Simulation summary

The (110) surface of Pb3ZrTi2O9 (Pmm2) (ending in half a plane of O over PbTiO, 2 O and PbZrO, from the bulk band edges) was studied in HSE06, where its surface IP equals 6.5 eV.
Within SOGGA, CdZn2S2Se (I-4m2) is found to have a formation enthalpy of -0.6 eV/atom.
Within r2SCAN, orthorhombic NdV2O6(IO3) (No. 57) is found to have an electric field gradient V_zz at I of -53.1 ×10²¹ V/m², an I quadrupolar asymmetry parameter η_Q of 0.08, an absolute value of the nuclear quadrupole coupling constant of iodine of 884 MHz and a highest I NQR frequency of 265 MHz.
Within r²SCAN+U shifted to the HSE06 gap, triclinic CuMn2Fe3(PO4)6 (No. 1) is found to have a computed absorption threshold measured from the band-gap energy of 0.09 eV, a direct optical absorption onset E_onset at 10 μm⁻¹ of 2.11 eV, a direct optical absorption coefficient α at λ = 589 nm of 9.5 per μm and an ideal solar cell efficiency for a 0.5 μm thick absorber with direct absorption only of 28.4 %.
Within r2SCAN, orthorhombic ReFeB (No. 62) is found to have a formation enthalpy of -0.2 eV/atom.
Within DD-RSH-CAM, Si_Al in defect chalcopyrite CdAl2Te4 (Wyckoff 2b, (x, y, z) = (0, 0, 0.5)) is found to have an ε(+/0) − E_v of 1.97 eV, a donor ionization energy (+/0) of 0.92 eV, an acceptor ionization energy (0/−) of 2.12 eV and an E_c − ε(0/−) of 0.77 eV.
Within r²SCAN shifted to the HSE06 gap, triclinic Hf2ON2 (No. 1) is found to have a n_∞ of 2.48, a high-frequency dielectric constant ε_∞ of 6.16, a 589 nm refractive index of 2.58, a Δn(λ → ∞) of 0.021, a 589 nm birefringence of 0.024 and an Abbe no. of 20.
Within r2SCAN, orthorhombic BaZrO3 (No. 74) is found to have an electric field gradient V_zz at Ba of -0.157 ×10²¹ V/m², a Ba quadrupolar asymmetry parameter η_Q of 0.52, an absolute value of the nuclear quadrupole coupling constant of barium of 0.893 MHz, a highest Ba NQR frequency of 0.466 MHz, an electric field gradient V_zz at Zr of 0.032 ×10²¹ V/m² and a Zr quadrupolar asymmetry parameter η_Q of 0.68.